DFT results

Q: What does DFT (r2SCAN) give for wolframite-type scandium orthoniobate (space group P2/c) (under uniaxial strain of -1% in the [001] direction)?
A: The longest O bond length in the first coordination shell is 2.200 Å and the avg. transverse strain εT is 0.307 %.